DFT results

formula & symmetry & theory & remark & result \\
\hline
Fe2P & I4/mcm, #140 & PBEsol & another spin order may be lower & magnetic moment per formula unit 2.75 μB \\
WNbCo6 & P-6m2 & WC & - & magnetic moment 0.00 μB per formula unit \\
SbAsBr6 & R3, #146 & r²SCAN+D3 & - & total magnetic moment 0.00 μB/formula unit \\
VSiF7 & C2/c & r²SCAN+U+rVV10 & the magnetic order is undecided & net moment per formula unit 2.00 μB \\
L12 Ni3Fe & Pm-3m, #221 & vdW-DF-C09 & - & net moment 4.76 μB/formula unit \\
RaHgTeS & P63mc, #186 & vdW-DF-cx & - & magnetic moment 0.00 μB/formula unit \\
MnFe7 & I4/mmm & r2SCAN & - & magnetic moment 22.32 μB/formula unit \\
Nb11N14 & R3, #146 & r2SCAN & - & magnetic moment per formula unit 0.00 μB \\
Cs3Hf12N16 & R32, #155 & r²SCAN+rVV10 & - & total magnetic moment 0.00 μB/formula unit \\
FeSn2 & Fddd & r²SCAN+rVV10 & - & total magnetic moment per formula unit 2.30 μB \\
VSnSe4 & C2/m, #12 & r2SCAN & other calculations of this phase find no net moment & total magnetic moment per formula unit 1.13 μB \\
BiInTeSe2 & R3m, #160 & r²SCAN+rVV10 & - & total spin moment per formula unit 0.00 μB \\
VRu2Rh & Cmcm, #63 & r2SCAN & - & net magnetic moment 0.38 μB per formula unit \\
Ti2VS4Se2 & P3m1, #156 & r2SCAN & another spin order may be lower & net moment per formula unit 1.03 μB \\
V2TcSi & F-43m, #216 & PBEsol & - & net magnetic moment 0.00 μB per formula unit \\
Ti3Mo & Fm-3m, #225 & PBE & - & net moment per formula unit 2.13 μB \\